DFT results

Within rev-vdW-DF2, MoVPt2S8 (P2) (remark: another spin order may be lower) is found to have a total magnetic moment of 0.72 μB per formula unit.

Within GGA-PBE, Sc3Co5Sb3 (Imm2) is found to have a total magnetic moment of 3.03 μB per formula unit.

Within r2SCAN meta-GGA, BaAu2O4 (barium gold oxide) (#69) is found to have a total magnetic moment of 0.00 μB per formula unit.

the Cs-Sr-Au-Hg compound CsSrAuHg3 (#156) was studied in GGA-PBEsol, where its total magnetic moment equals 0.00 μB per formula unit.

Li5TlSe3 (lithium thallium selenide) (#8) was studied in HSEsol, where its total magnetic moment equals 0.00 μB per formula unit.

LiRhO2 (I41/amd) was studied in r2SCAN meta-GGA, where its total magnetic moment equals 0.00 μB per formula unit.

Ca2CrNbO6 (P21/c) was studied in HSE06 hybrid DFT (remark: not the ground state), where its total magnetic moment equals 3.0 μB per formula unit.

Within TPSS, NiPtO3 (nickel platinum oxide) (#148) is found to have a total magnetic moment of 0.00 μB per formula unit.

Ta3N4 (Pm-3m) was studied in GGA-PBEsol, where its total magnetic moment equals 0.00 μB per formula unit.

Within r2SCAN+rVV10, copper(II) hydroxyfluoride (Cu(OH)F) (#14) is found to have a total magnetic moment of 0.00 μB per formula unit.

CoMnVN3 (cobalt manganese vanadium nitride) (#8) was studied in r2SCAN meta-GGA, where its total magnetic moment equals 0.00 μB per formula unit.

Within optB86b-vdW, beta-PbO (Pbcm) is found to have a total magnetic moment of 0.00 μB per formula unit.

Within r2SCAN+rVV10, lutetium oxide iodide (LuOI) (#166) is found to have a total magnetic moment of 0.00 μB per formula unit.

SbTeI (C2/m) was studied in rev-vdW-DF2, where its total magnetic moment equals 0.00 μB per formula unit.

Mn2VO4 (manganese vanadium oxide) (#74) was studied in r2SCAN meta-GGA, where its total magnetic moment equals 0.00 μB per formula unit.

Li2EuBO4 (#121) was studied in r2SCAN meta-GGA, where its total magnetic moment equals 6.0 μB per formula unit.